Simulation summary

Task: estimate the GGA-PBEsol result for HfW2TiSi4 (Pm).
Answer: unit cell volume (8 atoms) 118.8 Å³

Task: estimate the SevenNet-0 (machine-learned potential) result for Pb2OF2 (P42/nmc).
Answer: volume of the conventional unit cell 414.4 Å³, number of atoms in the cell 20 and volume per atom 20.72 Å³